Calculated properties

## Pd₈SiBi₂ [C2/m]
r2SCAN meta-GGA results
occupation n_4d per Pd atom: 9.4
centroid of the occupied Pd 4d PDOS (EF = 0): -2.91 eV
occupation n_3p per Si atom: 2.6
centroid of the occupied Si 3p PDOS (EF = 0): -4.39 eV
occupation n_6s per Bi atom: 1.7
centroid of the occupied Bi 6s PDOS (EF = 0): -11.56 eV

## Al₂CS [I4̄2d]
r2SCAN meta-GGA results
largest longitudinal piezoelectric stress constant: 0.09 C/m²
maximum longitudinal piezoelectric strain coefficient: 0.5 pC/N
highest piezoelectric d constant for shear deformation: 1.6 pC/N
hydrostatic d coefficient magnitude: 0.0 pC/N
highest longitudinal piezoelectric coefficient g: 5.1 mV m/N
maximum k_t²: 0.0 %

## Zr₄Si₂CN [P3̄m1]
HSE06 hybrid DFT results
remark: without LO-TO splitting
maximum zone-center phonon frequency (no LO-TO splitting): 581 1/cm

## La₂YScBi₄ [P2/m]
r²SCAN+rVV10 results
E_form: -1.1 eV per atom

## Rb₂CdGeTe₄ [I4̄2m]
r²SCAN+rVV10 shifted to the HSE06 gap results
RI at 589 nm (polarization ⊥ c): 2.92
refractive index n in the crystallographic c direction at λ = 589 nm: 3.31

## CsTl₂AcCl₆ [R3]
HSE06 hybrid DFT results
calculated bandgap: 5.1 eV

## Sr₂MgBi₂ [Cmc2₁], conduction electrons
r²SCAN with spin–orbit coupling results
remark: The undoped crystal's own electrons and holes change the coefficient by 10 μV/K or more up to 10¹⁸ per cm³ at 600 K and up to 10¹⁹ at 900 K, and the second set's often at heavier doping and lower temperature too. Those values hang on the gap, and on giving electrons and holes the same relaxation time. r2SCAN usually makes a gap too narrow. HSE06 gives these bands a gap of 0.47 eV
Seebeck coefficient (1e+18 cm⁻³ doping, 600 K): -466 μV K⁻¹
Seebeck coefficient (1e+19 cm⁻³ doping, 600 K): -285 μV K⁻¹
Seebeck coefficient (1e+20 cm⁻³ doping, 600 K): -114 μV K⁻¹
Seebeck coefficient (1e+21 cm⁻³ doping, 600 K): -51 μV K⁻¹

## ordered Cd₀.₅Zn₀.₅S [Pmn2₁]
r2SCAN meta-GGA results
K/μ: 2.80
speed of sound (longitudinal): 4.71 km s⁻¹
transverse speed of sound: 2.32 km s⁻¹
average elastic wave velocity vm: 2.60 km s⁻¹
Debye temperature (ΘD): 275 K
κph,min: 0.66 W m-1 K-1

## Fe₂CoPt₂Ni₃ [P4mm], neutral Ni antisite on the Fe site (next to 4 Co, 4 Ni and 4 Pt), 32-atom host supercell, chemical potentials taken from the elemental phases
r2SCAN meta-GGA results
E_f: 0.7 eV

## MgCr₂Te₄ [Fd3̄m]
r²SCAN+rVV10 results
occupation n_3d per Cr atom: 4.8
centroid of the occupied Cr 3d PDOS (E_VBM = 0): -2.29 eV
occupation n_5s per Te atom: 1.8
centroid of the occupied Te 5s PDOS (E_VBM = 0): -11.16 eV
occupation n_5p per Te atom: 4.7
centroid of the occupied Te 5p PDOS (E_VBM = 0): -2.76 eV

## Cu(HSeO3)2 [P21/c], at 300 K
r²SCAN+rVV10 results
lattice contribution to the thermal conductivity with 100 nm grains: 1.8 W m-1 K-1
isochoric volumetric heat capacity: 2.24 MJ/(m³ K)

## NaBS₂O₈ [P2/c], Na-site vacancy, growth conditions most conducive to defect formation
r²SCAN with HSE06 band edges results
remark: further charges may be stable
defect formation energy of the 0 charge state for EF at the valence band edge: 1.06 eV
defect formation energy of the -1 charge state for EF at the valence band edge: 3.27 eV

## Sr₃Zn₄Ge₂ [C2/m]
r2SCAN meta-GGA results
mean Bader atomic volume of strontium: 20.2 Å3
mean Bader atomic volume of zinc: 24.0 Å3
mean Bader atomic volume of germanium: 32.4 Å3

## C12H9ClN2S [P-1]
r²SCAN+rVV10 results
calculated smallest direct gap: 3.13 eV

## TaCuPtPd [I-4m2]
optPBE-vdW results
E_form: -0.4 eV per atom

## murdochite-type Mg₆MnO₈
r²SCAN+U results
mean Bader atomic volume of magnesium: 4.5 Å3
mean Bader atomic volume of manganese: 6.5 Å3
mean Bader atomic volume of oxygen: 14.1 Å3

## YScIn₂N₄ [P4mm], Hg on the In site (site 1 of 2), sublattice concentration 1/8
r2SCAN meta-GGA results
remark: doubtful: the moment doesn't fit the electron count, so bands are partly filled on this k-mesh
M_tot per cell: 0.875 μ_B
maximum local spin moment: 0.169 μ_B

## P63/mmc InSe(0001) on P-1 Fe3Al2Si3(001)
r²SCAN+rVV10 results
ideal work of separation (W_sep): 0.754 J m⁻²
shortest interfacial contact distance: 2.32 Å
interface dipole potential step ΔV: 0.287 eV

## AgAl₅Se₈ [P4̄2m]
r²SCAN+rVV10 results
per-axis rms displacement of Ag atoms from equilibrium at 298 K: 0.161 Å
per-axis rms displacement of Al atoms from equilibrium at 298 K: 0.104 Å
per-axis rms displacement of Se atoms from equilibrium at 298 K: 0.107 Å

## Rb₂PbO₃ [Cmc2₁]
r2SCAN meta-GGA results
EFG Vzz (Rb): -2.30 ×10²¹ V/m²
ηQ(Rb): 0.61
Rb quadrupolar coupling magnitude: 7.43 MHz
highest nuclear quadrupole resonance frequency of rubidium: 3.93 MHz
EFG Vzz (Pb): -18.3 ×10²¹ V/m²
ηQ(Pb): 0.48

## ScZrIr₂Ga₄ [Amm2]
r2SCAN meta-GGA results
shear elastic modulus: 49.8 GPa
modulus of elasticity: 134 GPa
Poisson's ratio: 0.35
mass density: 9.97 g/cm³
K: 140 GPa
universal anisotropic index: 1.8

## CaPd₂F₈ [C2/m]
r2SCAN meta-GGA results
remark: has imaginary modes; without LO-TO splitting
maximum zone-center phonon frequency (no LO-TO splitting): 606 1/cm

## CuAsF₅ [C2/c]
r²SCAN+U+rVV10 results
occupation n_3d per Cu atom: 9.1
centroid of the occupied Cu 3d PDOS (E_VBM = 0): -2.74 eV
occupation n_4s per As atom: 1.6
centroid of the occupied As 4s PDOS (E_VBM = 0): -6.36 eV
occupation n_4p per As atom: 1.3
centroid of the occupied As 4p PDOS (E_VBM = 0): -4.18 eV

## Ta3Mo4Cr [P4/mmm], (110) surface, 11.1 Å film
DFT (PBEsol) results
E_vac − EF: 4.7 eV